[HSEsol] Cu4Mo5O17 (space group P-1): unit-cell volume (Z = 2) = 617.8 Å³
[PBE] face-centered cubic Co: unit-cell volume (4 atoms) = 43.43 Å³
[r²SCAN] Mg4Rh2AlSi (space group P-6m2): unit-cell volume = 137.2 Å³, number of atoms in the cell = 8, volume per atom = 17.15 Å³
[r2SCAN+rVV10] Zr2Br3Cl3 (space group P-62m): unit-cell volume = 231.1 Å³, number of formula units Z = 1
[r²SCAN] Sc6HfZrCu4 (space group I4/mmm): unit-cell volume (24 atoms) = 459.0 Å³, volume per atom = 19.12 Å³
[HSEsol] TaVO4 (space group Pmc21): unit-cell volume = 144.0 Å³, number of formula units Z = 2, volume per atom = 12.00 Å³
[PBEsol] KRb3Al4As4O2 (space group P1): unit-cell volume = 327.6 Å³, number of atoms in the cell = 14
[r2SCAN+SOC] TaTi2AlB (space group P4/mmm): unit-cell volume = 77.88 Å³, number of formula units Z = 1
[SevenNet-0 (machine-learned potential)] HfTaC2 (space group P2/m): unit-cell volume (Z = 3) = 141.8 Å³, volume per atom = 11.81 Å³
[PET-OMat-S (machine-learned potential)] AgTl (space group P4/mmm) (remark: doubtful: it relaxed to a cell whose proportions differ from the given one's by over 8%): unit-cell volume = 47.59 Å³, number of formula units Z = 1, volume per atom = 23.80 Å³
[PET-OMat-S (machine-learned potential)] aragonite-type SrCO3: unit-cell volume (20 atoms) = 270.3 Å³
[r2SCAN+rVV10] AgCr3O8 (space group C2/m): unit-cell volume (Z = 2) = 309.6 Å³, volume per atom = 12.90 Å³
[BEEF-vdW] MgScCu2Ga2 (space group P-3m1): unit-cell volume (6 atoms) = 99.94 Å³
[PBEsol] HfZrNi2Al2 (space group Amm2): unit-cell volume = 554.1 Å³, number of formula units Z = 6
[PBEsol] NiAs-type MgTe: unit-cell volume (Z = 2) = 103.1 Å³
[r²SCAN] NiSiO3 (space group R-3): unit-cell volume (hexagonal axes, 30 atoms) = 261.0 Å³, volume per atom = 8.700 Å³
[vdW-DF-cx] L12 FePd3: unit-cell volume = 56.48 Å³, number of atoms in the cell = 4
[LDA] Ge4Sn (space group I-4m2): unit-cell volume = 479.3 Å³, number of formula units Z = 4, volume per atom = 23.96 Å³
[PBEsol] TiMoNiRu5 (space group Pmm2): unit-cell volume (8 atoms) = 107.6 Å³
[MACE-MPA-0 (machine-learned potential)] Y6InSnC2 (space group Fm-3m): unit-cell volume = 938.5 Å³, number of atoms in the cell = 40, volume per atom = 23.46 Å³
[BEEF-vdW] TiSnTaSe6 (space group P3m1): unit-cell volume = 232.6 Å³, number of atoms in the cell = 9, volume per atom = 25.85 Å³
[PBE] Cu (space group I4/mmm): unit-cell volume = 24.11 Å³, number of atoms in the cell = 2
[PET-OMat-S (machine-learned potential)] Sn4P3 (space group R-3m): unit-cell volume (hexagonal axes) = 510.7 Å³, number of formula units Z = 3, volume per atom = 24.32 Å³
[r²SCAN] La2C2As4ClF (space group Pm): unit-cell volume (10 atoms) = 251.3 Å³, volume per atom = 25.13 Å³
[r2SCAN+rVV10] Bi2CuInO6 (space group P1): unit-cell volume (20 atoms) = 266.4 Å³
[r²SCAN] RbVO2(IO3)2 (space group P-1): unit-cell volume = 394.1 Å³, number of formula units Z = 2
[r²SCAN] V4O9 (space group Pnma): unit-cell volume = 602.0 Å³, number of formula units Z = 4
[PBE] Eu5Ge3 (space group I4/mcm): unit-cell volume (Z = 4) = 926.4 Å³, volume per atom = 28.95 Å³
[PBEsol] HfNb2Ga4 (space group Immm): unit-cell volume = 231.1 Å³, number of formula units Z = 2
[r2SCAN+SOC] TiRuGa (space group Imma): unit-cell volume = 181.0 Å³, number of atoms in the cell = 12, volume per atom = 15.09 Å³
[revTPSS] KCu3S2 (space group C2/m): unit-cell volume = 418.3 Å³, number of formula units Z = 4
[r²SCAN] Ag2B (space group P63/mmc): unit-cell volume (6 atoms) = 85.29 Å³